We ran r²SCAN on Ga₃AgHf₂ (Cm) and found that its real part of the dielectric function at 633 nm is 5.1 and its ε″(633 nm) is 20.
We ran r2SCAN+rVV10 on C₁₄H₈Mn₂MoN₁₂ (P1̄) and found that its average QTAIM charge of Mn is 1.55 e, its average QTAIM charge of Mo is 1.87 e, its average QTAIM charge of C is 0.75 e, its average QTAIM charge of N is -1.44 e and its average QTAIM charge of H is 0.23 e.
When Ta3CrB8 (P6/mmm) is calculated with r²SCAN, the largest on-site spin moment (sphere-integrated) is 2.42 μB.
When Sr₃PbS₄ (P4/mmm) is calculated with DFT-LDA, the bulk modulus B is 60 GPa.
When RuCa₃NaO₆ (R3̄c) is calculated with r²SCAN, the magnetic moment per atom is 0.00 Bohr magnetons per atom.
When 4H-ZnSe (P63mc) is calculated with r²SCAN (remark: signs depend on the cell's orientation), the electronic contribution to the Pockels coefficient r33 is -2.49 pm/V, the electronic contribution to the Pockels coefficient r13 is 1.15 pm/V and the electronic contribution to the Pockels coefficient r51 is 1.14 pm/V.
When ScMgBO₄ (Pnma) is calculated with r²SCAN, the volume is 9.6 Å^3/atom.
When AuCs₂As (Cmcm) (in the unit cell of Cs₂AuSb) is calculated with HSE, the calculated band-gap energy is 1.17 eV.